DFT results

1. PbMnPuO6 in P-31c: r²SCAN formation energy per atom -2.11 eV per atom
2. Ba3Ca2Si2N6 in C2/c, C_N defect, site 8f at 0.21 0.09 0.45: r²SCAN with HSE06 band edges 300 K emission peak width (FWHM) for capture of a CBM electron by the 0 charge state 0.46 eV
3. La2Cu2Zn3 in C2/m: r²SCAN modulus of the copper nuclear quadrupole coupling e²Qq/h 22.5 MHz, frequency of the uppermost Cu NQR line 11.4 MHz
4. monolayer α-In2Se3 (octahedral In down) on Cu(111): r²SCAN+rVV10 with HSE06 band edges (remark: this method failed a lab check: a barrier's change between two contacts, against spectra) electron Schottky barrier -0.468 eV, hole Schottky barrier 2.01 eV
5. K2CdPdO4 in P2/m: HSE06 calculated band-gap energy 1.61 eV
6. RaRhF5 in Immm: r²SCAN shifted to the HSE06 gap refractive index in the long-wavelength limit 1.69, electronic dielectric constant 2.85, refractive index at a wavelength of 589 nm 1.72, long-wavelength Δn 0.077, birefringence at 589 nm 0.083, direct absorption edge (α = 1 μm⁻¹) 2.57 eV
7. ScHfSi2 in Amm2: r²SCAN reflectance at 450 nm 48 %, reflectance at 550 nm 44 %, reflectance at 633 nm 46 %, reflectance at 650 nm 46 %
8. CrTiF6 in C2/m: r²SCAN+U opposite-spin valence band edge below the VBM 4.30 eV, energy of the other spin channel's band edge above the conduction band minimum 0.89 eV
9. TiAg2Al in P4/mmm: LAK (remark: doubtful: it includes the strain energy of another functional's geometry) formation energy per atom 0.14 eV per atom
10. Zr4Cr2IrRh in P4/mmm: SevenNet-l3i5 (machine-learned potential) formation energy per atom -0.38 eV per atom
11. ScTaCr4 in F-43m: r²SCAN Sc 3d partial density of states at the Fermi level per eV per Sc atom 0.18, Ta 5d partial density of states at the Fermi level per eV per Ta atom 0.19, Cr 3d partial density of states at the Fermi level per eV per Cr atom 0.50
12. KCuMnSe3 in P21/m: r²SCAN site-projected magnetic moment of Cu -0.07 Bohr magnetons, site-projected magnetic moment of Mn 3.56 Bohr magnetons